Calculated properties

[PET-MAD-S 1.6+D3(BJ) (machine-learned potential)] NaKRbFrOBr2 (#44): unit cell volume = 449.5 Å³, number of formula units Z = 2
[MS-PBEl] MoCl3 (#221): unit cell volume (4 atoms) = 110.6 Å³, volume per atom = 27.65 Å³
[DFT-PBE] AlInTe2 (#166): unit cell volume (hexagonal axes) = 350.8 Å³, number of formula units Z = 3
[r2SCAN+rVV10] Pd29Se4 (#99): unit cell volume = 535.9 Å³, number of atoms in the cell = 33
[GAM] GaAlPN (#119): unit cell volume (Z = 4) = 208.4 Å³
[DFT (r2SCAN)] ScLu3O6 (#146): unit cell volume (hexagonal axes, Z = 3) = 392.4 Å³
[SevenNet-l3i5 (machine-learned potential)] wurtzite LiCl: unit cell volume (Z = 2) = 84.68 Å³
[DFT (r2SCAN)] SnLa2Te (#123): unit cell volume = 140.4 Å³, number of atoms in the cell = 4
[DFT-PBEsol] CoCr3Nb2 (#166): unit cell volume (hexagonal axes) = 236.6 Å³, number of atoms in the cell = 18
[PET-OMat-S (machine-learned potential)] SnC (#51): unit cell volume (Z = 4) = 149.4 Å³
[hybrid DFT (HSE06)] Ti2GdNaO6 (#31): unit cell volume = 221.4 Å³, number of atoms in the cell = 20
[SOGGA] Zn3Ga2RuLa3 (#189): unit cell volume (9 atoms) = 185.9 Å³, volume per atom = 20.66 Å³
[PET-OMAD-S (machine-learned potential)] rock-salt SrTe (Fm-3m): unit cell volume = 288.5 Å³, number of atoms in the cell = 8, volume per atom = 36.06 Å³
[hybrid DFT (HSE06)] Zn5Al3P4 (#8): unit cell volume (Z = 2) = 397.0 Å³
[r2SCAN+rVV10] Zn7CdP16 (#7): unit cell volume (48 atoms) = 954.2 Å³
[DFT (r2SCAN)] Ni4TiP2 (#136): unit cell volume (Z = 2) = 161.4 Å³
[DFT (r2SCAN)] Al4CuMg (#12): unit cell volume = 191.9 Å³, number of atoms in the cell = 12
[DFT-PBE] CdCl2-type NiCl2: unit cell volume (hexagonal axes) = 211.5 Å³, number of formula units Z = 3
[r2SCAN+U] WCl4 (#12): unit cell volume = 266.7 Å³, number of atoms in the cell = 10
[DFT (r2SCAN)] GaPd7As2Te2 (#139): unit cell volume = 451.4 Å³, number of formula units Z = 2
[DFT-PBEsol] Pt5Ge (C2/m): unit cell volume = 180.9 Å³, number of formula units Z = 2
[DFT (r2SCAN)] fcc Pt: unit cell volume = 61.31 Å³, number of atoms in the cell = 4
[DFT-PBEsol] CdSnCl6 (R-3): unit cell volume (hexagonal axes) = 583.2 Å³, number of atoms in the cell = 24
[MACE-MPA-0 (machine-learned potential)] wurtzite CdSe (#186): unit cell volume = 121.2 Å³, number of formula units Z = 2
[PET-MAD-S 1.6 (machine-learned potential)] AlGaAs2 (#8): unit cell volume = 549.5 Å³, number of formula units Z = 6
[DFT-PBE] Zr2CH (#156): unit cell volume = 53.08 Å³, number of formula units Z = 1
[LAK] Hf2BiKO6 (#146): unit cell volume (hexagonal axes) = 426.5 Å³, number of formula units Z = 3
[GFN1-xTB (tight binding)] Al6AsP5 (#146): unit cell volume (hexagonal axes, Z = 3) = 771.9 Å³
[r2SCAN+rVV10] Ag5Cu3Pt8 (#166): unit cell volume (hexagonal axes, 48 atoms) = 716.6 Å³
[BLYP] hexagonal close-packed Sn: unit cell volume = 63.80 Å³, number of atoms in the cell = 2, volume per atom = 31.90 Å³
[DFT (r2SCAN)] Rh5NiFe2 (#139): unit cell volume (16 atoms) = 210.9 Å³
[DFT (r2SCAN)] SrCd6ZnAg3 (Amm2): unit cell volume = 485.0 Å³, number of atoms in the cell = 22, volume per atom = 22.04 Å³